DFT results

1. BiPtSbO6 (P-31c, #163): r2SCAN distance to the convex hull 7 meV per atom, atomization energy per atom 4.27 eV/atom, density ρ 8.59 g/cm3, formation energy per atom including spin-orbit coupling -1.159 eV/atom
2. ReTcS4 (P-1, #2): r²SCAN+rVV10 distance to the convex hull 0.0 meV per atom, atomization energy per atom 5.21 eV/atom, density ρ 6.23 g/cm3, formation energy per atom including spin-orbit coupling -0.698 eV/atom
3. C8H8ClCuN2 (P-1): r²SCAN+rVV10 distance to the convex hull 170 meV per atom, atomization energy per atom 4.90 eV/atom, density ρ 1.82 g/cm3
4. K2Pu2SnS6 (C2/m, #12): r²SCAN+rVV10 distance to the convex hull 58 meV per atom, atomization energy per atom 4.37 eV/atom, density ρ 4.74 g/cm3, formation energy per atom including spin-orbit coupling -1.517 eV/atom
5. K4MgNp3O12 (Im-3m, #229): r2SCAN distance to the convex hull 12 meV per atom, atomization energy per atom 5.44 eV/atom, density ρ 6.07 g/cm3, formation energy per atom including spin-orbit coupling -2.869 eV/atom
6. C6H18CoHgN4S5Sb2 (P-1, #2): r²SCAN+rVV10 distance to the convex hull 88 meV per atom, atomization energy per atom 3.85 eV/atom, density ρ 3.15 g/cm3, formation energy per atom including spin-orbit coupling -0.220 eV/atom
7. NaHg2O2Br (P6_222, #180): r2SCAN distance to the convex hull 0.0 meV per atom, atomization energy per atom 2.41 eV/atom, density ρ 7.23 g/cm3, formation energy per atom including spin-orbit coupling -0.915 eV/atom
8. CsLiY2Te4 (Cmcm, #63): r²SCAN+rVV10 distance to the convex hull 29 meV per atom, atomization energy per atom 4.21 eV/atom, density ρ 5.09 g/cm3, formation energy per atom including spin-orbit coupling -1.566 eV/atom
9. LaGeN2 (C2/c, #15): r2SCAN distance to the convex hull 64 meV per atom, atomization energy per atom 5.23 eV/atom, density ρ 6.20 g/cm3
10. WMoS4 (Cmm2): r²SCAN+rVV10 distance to the convex hull 3 meV per atom, atomization energy per atom 5.40 eV/atom, density ρ 6.14 g/cm3, formation energy per atom including spin-orbit coupling -0.938 eV/atom
11. SnVF5 (Immm, #71): r²SCAN+U distance to the convex hull 74 meV per atom, density ρ 3.87 g/cm3, formation energy per atom including spin-orbit coupling -2.782 eV/atom
12. Mg3MnH7 (P6_3/mmc, #194): r2SCAN distance to the convex hull 0.0 meV per atom, atomization energy per atom 2.53 eV/atom, density ρ 2.35 g/cm3 [experiment: density = 2.3 g/cm³]
13. C9H9ClN2O2 (P-1): r²SCAN+rVV10 distance to the convex hull 315 meV per atom, atomization energy per atom 4.84 eV/atom, density ρ 1.62 g/cm3
14. MgBeTe2 (Pmn21): r²SCAN+rVV10 distance to the convex hull 49 meV per atom, atomization energy per atom 3.37 eV/atom, density ρ 4.36 g/cm3, formation energy per atom including spin-orbit coupling -0.686 eV/atom
15. Li3Fe2(PO4)2F2 (P-1, #2): r²SCAN+U distance to the convex hull 29 meV per atom, density ρ 3.38 g/cm3
16. BaCe2CoS5 (I4/mcm): r2SCAN distance to the convex hull 0.0 meV per atom, atomization energy per atom 5.30 eV/atom, density ρ 5.01 g/cm3